Calculated properties

Y2MnCo2 in Cmce / the study of a magnetic slab (r²SCAN) / surface enhancement of the magnetic moment of the most magnetic element -0.28 μB